Computed values

* HfTe3O8 in Ia-3, #206: r2SCAN meta-GGA mean atoms-in-molecules (AIM) basin volume for Hf 9.8 Å^3, mean atoms-in-molecules (AIM) basin volume for Te 18.2 Å^3, mean atoms-in-molecules (AIM) basin volume for O 14.8 Å^3
* GaCr5S8 in Cm, #8: r2SCAN meta-GGA mean atoms-in-molecules (AIM) basin volume for Ga 25.3 Å^3, mean atoms-in-molecules (AIM) basin volume for Cr 9.5 Å^3, mean atoms-in-molecules (AIM) basin volume for S 23.3 Å^3
* moskvinite-(Y) (KNa2YSi6O15): r2SCAN meta-GGA mean atoms-in-molecules (AIM) basin volume for K 20.9 Å^3, mean atoms-in-molecules (AIM) basin volume for Na 8.5 Å^3, mean atoms-in-molecules (AIM) basin volume for Y 12.5 Å^3, mean atoms-in-molecules (AIM) basin volume for Si 2.8 Å^3, mean atoms-in-molecules (AIM) basin volume for O 18.1 Å^3
* PdAl2 in Fm-3m, #225: r2SCAN meta-GGA mean atoms-in-molecules (AIM) basin volume for Pd 33.8 Å^3, mean atoms-in-molecules (AIM) basin volume for Al 8.8 Å^3
* Ca3PdIn3Ge2 in P-62m, #189: r2SCAN meta-GGA mean atoms-in-molecules (AIM) basin volume for Ca 14.3 Å^3, mean atoms-in-molecules (AIM) basin volume for Pd 25.6 Å^3, mean atoms-in-molecules (AIM) basin volume for In 25.0 Å^3, mean atoms-in-molecules (AIM) basin volume for Ge 31.6 Å^3
* C11H15Cl2NO6 in P-1, #2: r2SCAN+rVV10 mean atoms-in-molecules (AIM) basin volume for C 7.6 Å^3, mean atoms-in-molecules (AIM) basin volume for H 5.1 Å^3, mean atoms-in-molecules (AIM) basin volume for O 15.2 Å^3, mean atoms-in-molecules (AIM) basin volume for N 9.9 Å^3, mean atoms-in-molecules (AIM) basin volume for Cl 27.9 Å^3
* ZrNiAg in P4/nmm, #129: r2SCAN meta-GGA mean atoms-in-molecules (AIM) basin volume for Zr 14.0 Å^3, mean atoms-in-molecules (AIM) basin volume for Ni 16.1 Å^3, mean atoms-in-molecules (AIM) basin volume for Ag 19.6 Å^3
* tetragonal zinc orthotitanate: r2SCAN meta-GGA mean atoms-in-molecules (AIM) basin volume for Zn 9.6 Å^3, mean atoms-in-molecules (AIM) basin volume for Ti 6.8 Å^3, mean atoms-in-molecules (AIM) basin volume for O 12.3 Å^3
* FePd3 in I4/mmm, #139: r2SCAN meta-GGA mean atoms-in-molecules (AIM) basin volume for Fe 10.8 Å^3, mean atoms-in-molecules (AIM) basin volume for Pd 15.6 Å^3
* CoCrO4H2 in P-3m1, #164: r2SCAN+U mean atoms-in-molecules (AIM) basin volume for Co 7.6 Å^3, mean atoms-in-molecules (AIM) basin volume for Cr 7.5 Å^3, mean atoms-in-molecules (AIM) basin volume for O 11.7 Å^3, mean atoms-in-molecules (AIM) basin volume for H 1.2 Å^3
* Mn6Sn2CN in P4/mmm, #123: r2SCAN meta-GGA mean atoms-in-molecules (AIM) basin volume for Mn 11.6 Å^3, mean atoms-in-molecules (AIM) basin volume for Sn 23.6 Å^3, mean atoms-in-molecules (AIM) basin volume for C 11.3 Å^3, mean atoms-in-molecules (AIM) basin volume for N 10.7 Å^3
* Ra4CaCl10 in I4/m: r2SCAN+rVV10 mean atoms-in-molecules (AIM) basin volume for Ra 30.3 Å^3, mean atoms-in-molecules (AIM) basin volume for Ca 14.5 Å^3, mean atoms-in-molecules (AIM) basin volume for Cl 33.2 Å^3
* Ba19In9N9 in C2/m, #12: r2SCAN+rVV10 mean atoms-in-molecules (AIM) basin volume for Ba 30.1 Å^3, mean atoms-in-molecules (AIM) basin volume for In 42.6 Å^3, mean atoms-in-molecules (AIM) basin volume for N 19.5 Å^3
* In2Po5 in C2/m, #12: r2SCAN+rVV10 mean atoms-in-molecules (AIM) basin volume for In 25.2 Å^3, mean atoms-in-molecules (AIM) basin volume for Po 41.9 Å^3
* C5H7I3N2 in P-1: r2SCAN+rVV10 mean atoms-in-molecules (AIM) basin volume for C 10.4 Å^3, mean atoms-in-molecules (AIM) basin volume for H 5.1 Å^3, mean atoms-in-molecules (AIM) basin volume for N 15.7 Å^3, mean atoms-in-molecules (AIM) basin volume for I 48.9 Å^3
* Au5InGa in P4/mmm, #123: r2SCAN meta-GGA mean atoms-in-molecules (AIM) basin volume for Au 20.7 Å^3, mean atoms-in-molecules (AIM) basin volume for In 15.8 Å^3, mean atoms-in-molecules (AIM) basin volume for Ga 11.4 Å^3